At the MACE-MPA-0 (machine-learned potential) level, Ge2MnTe4 (C2/m) shows a formation enthalpy of -0.12 eV atom⁻¹. At the HSE06+D3 level, MgGe4S2 (R-3m, #166) shows a volume per atom of 21.1 Å³ per atom. At the r2SCAN+rVV10 level, AlGaAs2(001) [P-4m2] [zincblende (100)] covered by FeS2(100) [Pa-3] shows a shortest distance across the interface of 2.40 Å. At the r2SCAN+U level, Mg32BeV7O40 (P4/m, #83) shows a crystallographic density D_x of 3.94 g/cm³ and an energy relative to competing phases of 37 meV per atom.